{"compound": "HfTi2Mn9", "space_group": "C2/m", "method": "r2SCAN meta-GGA", "E_coh [eV per atom]": 3.76, "DOS(EF) [per eV per atom]": 0.58, "unrenormalised electronic heat capacity coefficient [mJ/(mol K²)]": 16.4, "density [g/cm3]": 7.31, "SOC-corrected formation energy [eV per atom]": -0.032}
{"compound": "HfCr2Ga4", "space_group": "I4/mmm", "method": "r2SCAN meta-GGA", "distance to the convex hull [meV atom⁻¹]": 61, "E_coh [eV per atom]": 3.75, "DOS(EF) [per eV per atom]": 0.24, "unrenormalised electronic heat capacity coefficient [mJ/(mol K²)]": 3.92, "density [g/cm3]": 8.55, "SOC-corrected formation energy [eV per atom]": -0.225}
{"compound": "TiW", "space_group": "Fd-3m", "method": "r2SCAN meta-GGA", "Cp(300 K) [J/(mol K)]": 49.0, "specific heat c at T = 300 K [J g⁻¹ K⁻¹]": 0.211, "electronic contribution to the heat capacity [J/(mol K)]": 1.8}
{"compound": "BaLaCuSe2S", "space_group": "Cmcm", "method": "r2SCAN+rVV10", "vibrational entropy S_vib at T = 50 K [J/(mol K)]": 34.8, "vibrational entropy S_vib at T = 100 K [J/(mol K)]": 95.4, "vibrational entropy S_vib at T = 200 K [J/(mol K)]": 182.4, "vibrational entropy S_vib at T = 298 K [J/(mol K)]": 238.8, "vibrational entropy S_vib at T = 600 K [J/(mol K)]": 341.4, "vibrational entropy S_vib at T = 1000 K [J/(mol K)]": 417.0}
{"compound": "Mg2Ni2PtZn5", "space_group": "P4/mbm", "method": "r2SCAN meta-GGA", "distance to the convex hull [meV atom⁻¹]": 87, "E_coh [eV per atom]": 2.88, "DOS(EF) [per eV per atom]": 0.29, "unrenormalised electronic heat capacity coefficient [mJ/(mol K²)]": 6.9, "density [g/cm3]": 8.01, "SOC-corrected formation energy [eV per atom]": -0.299}
{"compound": "Ni5MgAs", "space_group": "P4/mmm", "method": "PBEsol+DMFT", "coefficient of the T-linear term in the electronic heat capacity [mJ/(mol K²)]": 19.558}
{"compound": "YMg2Ga3", "space_group": "P-3m1", "method": "r2SCAN meta-GGA", "distance to the convex hull [meV atom⁻¹]": 121, "E_coh [eV per atom]": 3.02, "DOS(EF) [per eV per atom]": 0.43, "unrenormalised electronic heat capacity coefficient [mJ/(mol K²)]": 6.06, "density [g/cm3]": 4.79}
{"compound": "YFe2CoC", "space_group": "P4/mmm", "method": "PBEsol+DMFT", "coefficient of the T-linear term in the electronic heat capacity [mJ/(mol K²)]": 62.55}
{"compound": "Sr12Fe8O27", "space_group": "P-1", "method": "r2SCAN+U", "distance to the convex hull [meV atom⁻¹]": 0.0, "DOS(EF) [per eV per atom]": 0.08, "unrenormalised electronic heat capacity coefficient [mJ/(mol K²)]": 8.9, "density [g/cm3]": 5.32}
{"compound": "Ti9In3O2", "space_group": "C2", "method": "r2SCAN meta-GGA", "distance to the convex hull [meV atom⁻¹]": 37, "E_coh [eV per atom]": 4.90, "DOS(EF) [per eV per atom]": 0.51, "unrenormalised electronic heat capacity coefficient [mJ/(mol K²)]": 16.8, "density [g/cm3]": 6.10}
{"compound": "SrGeO3", "space_group": "Pm-3m", "method": "r2SCAN, harmonic", "high-to-low edge ratio of the lowest-lying vibrational band gap at the r2SCAN level (1 if no gap opens)": 1.16, "r2SCAN ZPE [meV atom⁻¹]": 61.7, "phonon entropy at 298 K calculated with r2SCAN [J/(mol K)]": 100.0, "r2SCAN octahedral tilt mode frequency (negative if imaginary) [cm^-1]": 41}
{"compound": "LaY2Ni9", "space_group": "R-3m", "method": "r2SCAN meta-GGA", "distance to the convex hull [meV atom⁻¹]": 5, "E_coh [eV per atom]": 4.82, "DOS(EF) [per eV per atom]": 0.81, "unrenormalised electronic heat capacity coefficient [mJ/(mol K²)]": 22.9, "density [g/cm3]": 8.09}